When orthorhombic calcium tantalum oxynitride [Pmc2_1] is calculated with r²SCANh, the unit-cell volume (20 atoms) is 244.2 Å³ and the volume per atom is 12.21 Å³. When Y2InGaO6 [R3] is calculated with PBEsol, the unit-cell volume (hexagonal axes) is 378.8 Å³ and the number of formula units Z is 3. When rhombohedral caesium lead chloride [R-3c] is calculated with HSE06, the unit-cell volume (hexagonal axes) is 1088 Å³ and the number of atoms in the cell is 30. When BaLaZnIn3 [P3m1] is calculated with r2SCAN, the unit-cell volume is 180.1 Å³ and the number of formula units Z is 1. When tetragonal La6InAgZn4 [I4/mmm] is calculated with r2SCAN, the unit-cell volume (Z = 2) is 659.1 Å³. When cubic NbCd3 [Pm-3m] is calculated with PBEsol, the unit-cell volume (Z = 1) is 76.07 Å³ and the volume per atom is 19.02 Å³. When trigonal Hf3SnS5Se3 [P3m1] is calculated with PET-OMAD-S+D3(BJ) (machine-learned potential), the unit-cell volume (Z = 1) is 258.1 Å³. When tetragonal ZrTiSe4 [P4/mmm] is calculated with PBEsol, the unit-cell volume (6 atoms) is 130.1 Å³. When orthorhombic HfIrSi [Pnma] is calculated with HISS, the unit-cell volume is 185.7 Å³ and the number of formula units Z is 4. We ran HSE06 on orthorhombic BaSrPd2Pb6 [Amm2] and found that its unit-cell volume (20 atoms) is 591.9 Å³. When orthorhombic BiAlO3 [Pmc2_1] is calculated with r2SCAN, the unit-cell volume (Z = 2) is 117.0 Å³. We ran MACE-MPA-0 (machine-learned potential) on CdZrSi2O7 [C2] and found that its unit-cell volume (Z = 2) is 282.5 Å³ and its volume per atom is 12.84 Å³. When ZrTa2C3 [Immm] is calculated with r²SCAN+rVV10, the unit-cell volume (Z = 2) is 139.3 Å³ and the volume per atom is 11.61 Å³. We ran PBEsol on orthorhombic CaIrPd [Imma] and found that its unit-cell volume is 214.0 Å³ and its number of atoms in the cell is 12. We ran r2SCAN on trigonal HfSiC2 [P3m1] and found that its unit-cell volume is 262.1 Å³ and its number of atoms in the cell is 20. When cubic Ca6ZrSe8 [Fm-3m] is calculated with r2SCAN, the unit-cell volume (60 atoms) is 1635 Å³ and the volume per atom is 27.25 Å³. When trigonal Hf2ZrC2N [P3m1] is calculated with PET-OMAD-S (machine-learned potential), the unit-cell volume is 72.67 Å³, the number of formula units Z is 1 and the volume per atom is 12.11 Å³. We ran r²SCAN+rVV10 on cubic TlInSiF6 [Fm-3m] and found that its unit-cell volume is 4651 Å³ and its number of formula units Z is 32. We ran r2SCAN on C15 ZrCo2 [Fd-3m] and found that its unit-cell volume (24 atoms) is 335.0 Å³ and its volume per atom is 13.96 Å³. When orthorhombic Mg4MoTeO10 [Amm2] is calculated with GAM, the unit-cell volume is 395.3 Å³ and the number of atoms in the cell is 32. When rhombohedral Ra2LaSbO6 [R-3] is calculated with r2SCAN (remark: doubtful), the unit-cell volume (hexagonal axes, Z = 3) is 500.5 Å³. When tetragonal CaAgIn3 [I4mm] is calculated with r2SCAN, the unit-cell volume is 254.0 Å³ and the number of atoms in the cell is 10. When tetragonal calcium hydride bromide [P4/nmm] is calculated with PBE, the unit-cell volume is 133.4 Å³ and the number of atoms in the cell is 6. We ran r2SCAN on CoNiGa2 [Cmcm] and found that its unit-cell volume is 190.6 Å³ and its number of atoms in the cell is 16.